DFT results

At the HSEsol level, an atomically thin sheet of WZrPdSe$_{6}$ [Cm, monoclinic] (2 layers) shows a calculated band gap of 0.00 eV.

According to HSEsol, Zn$_{3}$Mg$_{12}$GeSe$_{16}$ [I-43m, cubic] has a calculated band gap of 2.20 eV.

According to HSE06, Hf3SiC [Pm-3m] has a calculated band gap of 0.00 eV.

At the HSE06 level, AlNbP$_{2}$O$_{12}$S [Cc, monoclinic] shows a calculated band gap of 4.36 eV.

At the HSE06 level, VMnTlCl$_{6}$ [C2, monoclinic] shows a calculated band gap of 2.23 eV.

According to HSE06, KGaSe$_{2}$O$_{8}$ [C2/m, monoclinic] has a calculated band gap of 5.04 eV.

According to HSE06, CuK$_{3}$Sb$_{2}$ [P2$_{1}$, monoclinic] has a calculated band gap of 1.34 eV.

According to HSE06, TiZr$_{5}$Hf$_{6}$Ba$_{12}$O$_{36}$ [P4/mmm, tetragonal] has a calculated band gap of 4.26 eV.

At the HISS level, Zn$_{2}$CdMgS$_{4}$ [P-42m, tetragonal] (on the lattice of MgCdZn2Se4) shows a calculated band gap of 3.08 eV.

At the PBEsol+D3 level, Cd6S5Se [P31m] shows a calculated band gap of 0.91 eV.

Measurements on YP (Fm-3m) find a band gap of 1.0 eV. According to LDA, NaCl-type YP has a calculated band gap of 0.00 eV.

At the HSE06 level, Sn$_{2}$Mn$_{3}$Co$_{3}$O$_{16}$ [Cm, monoclinic] shows a calculated band gap of 2.70 eV.

At the HSE06 level, MnNiCuTe$_{3}$ [P2$_{1}$/m, monoclinic] shows a calculated band gap of 0.00 eV.

At the HSE06 level, Zr$_{2}$NiSrN$_{4}$ [Cmcm, orthorhombic] shows a calculated band gap of 0.00 eV.

At the HSE06 level, Zn2VWO6 [P21/c] shows a calculated band gap of 1.12 eV.

At the HSE06 level, Nb$_{3}$NaO$_{8}$ [Ibam, orthorhombic] shows a calculated band gap of 3.79 eV.